Simulation summary

HoP5 [P2_1/m], electron transport | HSE06 | Seebeck coefficient at 600 K (doping 1e+18 per cm³): -504 μV/K | Seebeck coefficient at 600 K (doping 1e+19 per cm³): -311 μV/K | Seebeck coefficient at 600 K (doping 1e+20 per cm³): -131 μV/K
Al4GaInSb2As4 [C2/m] | PET-OMat-S (machine-learned potential) | lowest optical phonon at the zone centre (negative if imaginary): -50.33 cm⁻¹
Mg3Y2 [P4/mmm] | r2SCAN | plasma frequency: 2.44 eV | rms Fermi velocity: 3.19 ×10⁵ m/s | resistivity times mean free path: 31.3 ×10⁻¹⁶ Ω m² | lowest plasma frequency: 1.90 eV | highest plasma frequency: 2.66 eV | resistivity times mean free path along best axis: 26.9 ×10⁻¹⁶ Ω m²
TiTl2O3 [Pnma] | DD-RSH-CAM with spin-orbit coupling | theoretical band gap: 3.25 eV
Co2GdGe2 [I4/mmm] | r2SCAN | mean Bader charge (Gd): 1.57 e | mean Bader charge (Co): -0.28 e | mean Bader charge (Ge): -0.51 e
NbCo4Au [F-43m] | r²SCAN+SOC | orbital moments (spins along a, Nb): -0.014 μB | orbital moments (spins along a, Co): 0.073 μB | orbital moments (spins along a, Au): 0.006 μB
ULi5S5 [C2/m] | HSE06 | theoretical band gap: 2.60 eV
NiAgYF6 [P-31c] | r²SCAN+U | Curie Weiss temperature: -0.87 K
OsRb2Br6 [I4/mmm] | HSE06 | theoretical band gap: 1.38 eV
MgCsRbBrCl3 [I4mm], +2% (001) biaxial strain | r2SCAN | lowest optical phonon at the zone centre (negative if imaginary): 47.49 cm⁻¹
Hf3Ni4Bi2Sb2 [I-42m] | r2SCAN | highest phonon frequency: 243 cm-1 | highest longitudinal phonon frequency at gamma: 243 cm-1 | mean phonon frequency: 154 cm-1 | Debye temperature of the mean phonon frequency: 296 K | widest phonon gap: 25 cm-1 | zero point energy: 28.7 meV/atom
Ti9ScN9 [P-1] | r2SCAN | bulk modulus: 259 GPa
ordered CuGaTe0.5S1.5 [C2], vanadium substitutional on Cu, growth conditions most conducive to defect formation | r²SCAN with HSE06 band edges | formation energy with Fermi level in mid gap: 1.35 eV
Rb3ScO6H6 [R-3c] | r2SCAN (remark: has imaginary modes) | most imaginary phonon frequency: -82 cm-1 | highest phonon frequency: 3808 cm-1 | highest longitudinal phonon frequency at gamma: 3808 cm-1
BaCoAl4 [Pmma] | r2SCAN | field gradient Vzz (Ba): -8.02 ×10²¹ V/m² | field gradient's asymmetry (Ba): 0.31 | quadrupole coupling size (Ba): 45.8 MHz | highest NQR line (Ba): 23.3 MHz | field gradient Vzz (Co): 2.08 ×10²¹ V/m² | field gradient's asymmetry (Co): 0.40
MnNbHf2 [P4/mmm] | r2SCAN | plasma frequency: 4.35 eV | rms Fermi velocity: 3.52 ×10⁵ m/s | resistivity times mean free path: 9.64 ×10⁻¹⁶ Ω m² | lowest plasma frequency: 2.43 eV | highest plasma frequency: 5.04 eV | resistivity times mean free path along best axis: 7.30 ×10⁻¹⁶ Ω m²
TiNBr [R-3m], +1.5% biaxial strain in (0001), no Poisson relaxation | r²SCAN+D3(BJ) | mean distance to the nearest neighbour: 2.240 Å | shortest distance from Br to its first shell of neighbours: 2.760 Å | longest distance from Br to its first shell of neighbours: 3.024 Å
Li2TaBiO6 [R3], +1% biaxial strain in the (0001) plane | PBEsol | lowest optical phonon at the zone centre (negative if imaginary): 153.6 cm⁻¹ | mean electronic relative permittivity: 6.151 | long-wavelength refractive index (mean over directions): 2.480 | birefringence (extraordinary less ordinary index): 0.102
In3GaSe4 [R3m], -1.5% biaxial strain in the (0001) plane | GW (G0W0 from r²SCAN) | theoretical smallest direct gap: 1.649 eV
InPtCoMg [P4/mmm], 2/2 superlattice | PBEsol | density of states within about 0.4 eV of the Fermi level: 0.753 states/eV per atom
Hf6N [P-31m] | r2SCAN | shear modulus: 79 GPa | Young's modulus: 197 GPa
CuAu-ordered GaAs0.5P0.5 [P-4m2] | r2SCAN | specific heat at 300 K: 0.369 J/(g K)
Pm-3m KMgF3(110) on Fm-3m HfO2(110) | r²SCAN+rVV10 | work of separation: 1.30 J/m² | shortest distance across: 1.99 Å | interface dipole: 0.943 eV
Ta2OTe4Br10 [P-1] | r²SCAN+rVV10 | energy of formation: -0.92 eV per atom